Simulation summary

crystal	symmetry	method	result
Al<sub>3</sub>NPAs	P3m1	RPBE	unit-cell volume (6 atoms) 110.8 Å³
MgFe<sub>2</sub>O<sub>4</sub>	Imma	optB88-vdW	cell volume V (28 atoms) 292.3 Å³; volume per atom 10.44 Å³